DFT results

Q: What does SOGGA give for CaZrN₂ [R3̄m]?
A: The cell volume (hexagonal axes) is 155.4 Å³ and the number of atoms in the cell is 12.

Q: What does GGA-PBEsol give for NbP (niobium monophosphide) [I4₁md]?
A: The cell volume V is 124.5 Å³, the number of formula units Z is 4 and the volume per atom is 15.56 Å³.